Simulation summary

crystal	space group	case	method	maximum single-axis long-lived local moment of the paramagnetic phase from DMFT [μ_B]	largest unscreened (instantaneous) local moment along one axis within DMFT [μ_B]
BeMnF4	No. 88	double counting: following, kelvin: 600	PBEsol+DMFT at 600 K, paramagnetic	4.9	4.94